Calculated properties

crystal & space group & functional & result \\
\hline
TiNbB2 & #38 & r²SCAN & volume of the unit cell (8 atoms) 88.00 Å³; volume per atom 11.00 Å³ \\
GeSc2Se2Te2 & #119 & r²SCAN & volume of the unit cell 372.3 Å³; number of formula units Z 2 \\
3R-WS2 & - & rev-vdW-DF2 & volume of the unit cell (hexagonal axes) 161.7 Å³; number of formula units Z 3 \\
Ta6ON5 & I4/mmm & SevenNet-0 (machine-learned potential) & volume of the unit cell 306.2 Å³; number of atoms in the cell 24; volume per atom 12.76 Å³ \\
CuGaO2 & #156 & SevenNet-0 (machine-learned potential) & volume of the unit cell (Z = 1) 49.23 Å³ \\
La7CuBr12 & #148 & r2SCAN+rVV10 & volume of the unit cell (hexagonal axes, 60 atoms) 2055 Å³; volume per atom 34.25 Å³ \\
RbLiZnS2 & I-4m2 & PBEsol & volume of the unit cell (Z = 2) 208.5 Å³ \\
MoS2 & #194 & r²SCAN & volume of the unit cell (Z = 2) 114.1 Å³; volume per atom 19.01 Å³ \\
cubic CaGeO3 perovskite & - & LDA & volume of the unit cell (Z = 1) 50.76 Å³ \\
CuO & P42/mmc & r²SCAN & volume of the unit cell (4 atoms) 43.15 Å³ \\
Cr3Al2Si4 & #5 & r²SCAN & volume of the unit cell (Z = 2) 221.6 Å³ \\
BaNiC & #95 & r²SCAN & volume of the unit cell (36 atoms) 841.0 Å³ \\
orthorhombic KO4Cl & - & PBEsol & volume of the unit cell (24 atoms) 362.7 Å³; volume per atom 15.11 Å³ \\
Ta3Se8 & #148 & PBEsol & volume of the unit cell (hexagonal axes, 33 atoms) 770.1 Å³; volume per atom 23.34 Å³ \\
CuPt-ordered InGaAs2 & - & PBE & volume of the unit cell (hexagonal axes) 320.3 Å³; number of formula units Z 3 \\
Si2O3F2 & #199 & PBE & volume of the unit cell (Z = 4) 640.9 Å³ \\
CePtIn & #189 & MACE-MPA-0 (machine-learned potential) & volume of the unit cell (Z = 3) 206.7 Å³ \\
NaZn2AlSe3S & #8 & r²SCAN & volume of the unit cell (16 atoms) 377.1 Å³ \\
LiClO4 & #62 & r²SCAN & volume of the unit cell (24 atoms) 283.0 Å³ \\
Sc3Zn & Pm-3m & r²SCAN & volume of the unit cell 84.91 Å³; number of formula units Z 1 \\
RuB & P63/mmc & PET-OMAD-S (machine-learned potential) & volume of the unit cell (4 atoms) 40.09 Å³ \\
Ca2N2S & C2/c & LDA & volume of the unit cell (Z = 4) 327.1 Å³ \\
Zr3Cd & Pm-3m & PBEsol & volume of the unit cell (Z = 1) 84.81 Å³ \\
Ir2PtPd & P4/mmm & rVV10 & volume of the unit cell (4 atoms) 61.52 Å³ \\